Computed values

r²SCAN run on lammerite (copper(II) arsenate) finished: valence-band hole effective mass at an angle of 2° to the reciprocal axis c* = 6.0 m₀, hole effective mass at 2 degrees from the crystallographic a direction = 10 m₀
r2SCAN+rVV10 run on K2BrCl8 (P-1) finished: hole effective mass at 10 degrees from the crystallographic a direction = 2.0 m₀, effective mass of holes at an angle of 10° to [1−11] = 5.8 m₀, effective mass of holes at an angle of 5° to [011] = 27 m₀
r2SCAN+rVV10 run on InVSe2 (Cm) finished: hole effective mass at 18 degrees from the crystallographic a direction = 0.59 m₀, effective mass of holes in the b direction = 1.2 m₀, valence-band hole effective mass at an angle of 18° to the reciprocal axis c* = 2.0 m₀
r2SCAN+U run on LaNbVO6 (C2) finished: hole effective mass along [10−1] = 3.9 m₀
r2SCAN+rVV10 run on Rb2GaAlSe4 (Fddd) finished: effective mass of holes in the b direction = 1.0 m₀, a-axis hole effective mass = 1.1 m₀, c-axis hole mass m_h,c = 7.9 m₀
r²SCAN run on Na4Se3S (P3m1) finished: hole eff. mass (ab plane) = 3.1 m₀, c-axis hole mass m_h,c = 1.1 m₀
r²SCAN run on Fr3ZnH5 (I4/mcm) finished: hole eff. mass (ab plane) = 0.78 m₀, c-axis hole mass m_h,c = 0.58 m₀
r2SCAN+U run on FrNiAlF6 (Imma) finished: effective mass of holes in the b direction = 1.9 m₀, c-axis hole mass m_h,c = 45 m₀
r2SCAN+rVV10 run on C8H4N16O2 (P2_1/c) finished: m_h* (3° from c) = 3.5 m₀, effective mass of holes in the b direction = 18 m₀, effective mass of holes at 3° to the bc-plane normal = 44 m₀
r²SCAN run on Sr6YSc(BO3)6 (R-3) finished: hole eff. mass (ab plane) = 11 m₀, c-axis hole mass m_h,c = 6.3 m₀
r²SCAN run on Na2ZnAsH (P21/m) finished: effective mass of holes in the b direction = 0.15 m₀, m_h* (2° from c) = 3.4 m₀, effective mass of holes at 2° to the bc-plane normal = 20 m₀
r²SCAN run on Li2PbTeO6 (R3) finished: hole eff. mass (ab plane) = 5.4 m₀, c-axis hole mass m_h,c = 3.9 m₀
r²SCAN run on TlInCr2O8 (C2/m) finished: c-axis hole mass m_h,c = 0.91 m₀, effective mass of holes in the b direction = 20 m₀, m_h* normal to the bc plane = 44 m₀
r2SCAN+rVV10 run on CuPuH2Cl8 (P-1) finished: effective mass of holes at an angle of 13° to [111] = 2.0 m₀, effective mass of holes at an angle of 20° to [1−1−1] = 9.4 m₀, effective mass of holes at an angle of 6° to [11−1] = 24 m₀
r2SCAN+U run on tavorite lithium iron hydroxyphosphate finished: effective mass of holes at 17° to the bc-plane normal = 3.0 m₀, m_h* (21° from c) = 8.9 m₀, m_h* (16° from b) = 17 m₀
r2SCAN+U run on Mn2GaCrO6 (P1) finished: effective mass of holes at an angle of 20° to [01−1] = 3.0 m₀, effective mass of holes at 14° to the bc-plane normal = 14 m₀, m_h* (18° from c) = 16 m₀